Calculated properties

CaAl2O4 (monocalcium aluminate) [P21/m], (101) facet, top layer AlO, then AlO3; r2SCAN; change in distance of the outermost Al atoms from the slab midplane on relaxation: -0.15 Å; change in distance of the outermost O atoms from the slab midplane on relaxation: 0.16 Å
technetium (10-10)/lead sulfide (100); r²SCAN+rVV10 (remark: this method failed a lab check: work of separation); interface separation energy: 2.26 J/m2
P213 CoSi(100) on I41md NbP(101); r²SCAN+rVV10; interface separation energy: 3.19 J/m2; shortest film–substrate distance: 2.09 Å; contact potential Vc: 0.10 eV
K2ZrTaN6 [P4/mmm], P4/mmm order with 33% unlike pairs; r²SCAN+SOC; cell volume per atom: 14.9 Å3/atom
tantalum in contact with zinc sulfide (110); r2SCAN; γ_int: 0.07 J/m2
SrCa3Hf4O12 [Pm], Ce dopant on a Ca site (CeCa), site 1b at 0.98 0.5 0.91; r²SCAN with HSE06 band edges; photoluminescence linewidth at 300 K for recombination of a conduction-band electron with the defect in charge state +2: 0.63 eV
Rb3TlCl6 [P21/c]; r²SCAN+rVV10; ⟨V_Bader⟩(Rb): 27.9 Å3; ⟨V_Bader⟩(Tl): 17.5 Å3; ⟨V_Bader⟩(Cl): 33.4 Å3
LaInPO [R-3m]; r2SCAN; O quadrupolar coupling magnitude: 0.500 MHz; highest ν_NQR(O): 0.150 MHz
Sc2WB6 [P6/mmm]; r2SCAN; elastic shear modulus: 242 GPa; Young's modulus of elasticity: 547 GPa; transverse contraction ratio: 0.13; D_calc: 6.73 g cm⁻³; bulk modulus B: 244 GPa; universal anisotropic index: 0.20
Mg4TiN4 [P-1], electron transport; r²SCAN with spin–orbit coupling; S (900 K, doping 1e+18 cm⁻³): -555 uV/K; S (900 K, doping 1e+19 cm⁻³): -358 uV/K; S (900 K, doping 1e+20 cm⁻³): -174 uV/K
CsBiTe2 (10-11) surface [R-3m]; r²SCAN+rVV10; specific surface energy: 0.34 J/m2
Fm-3m TaC(100) on Fm-3m SrO(100); r²SCAN+rVV10 (remark: this method failed a lab check: work of separation); interface separation energy: 0.833 J/m2
Ca2NF (calcium nitride fluoride) [I41/amd]; r²SCAN with spin–orbit coupling; electronic band gap at the r2SCAN+SOC level: 2.22 eV
Mg6SnBi2 [Immm]; r²SCAN+rVV10; intensity reflection coefficient at 450 nm: 51 %; intensity reflection coefficient at 550 nm: 44 %; intensity reflection coefficient at 633 nm: 43 %; intensity reflection coefficient at 650 nm: 43 %
MgBe2Te3 [Cc], interstitial Mg; r²SCAN+rVV10 with HSE06 band edges; number of unpaired electrons in the +2 charge state: 0.00; number of unpaired electrons in the +1 charge state: 1; number of unpaired electrons in the 0 charge state: 0.00
NaAc3GeTe3 [I4132]; r²SCAN+rVV10; D_calc: 6.63 g cm⁻³; energy relative to competing phases: -6 meV/atom; E_coh: 4.58 eV atom⁻¹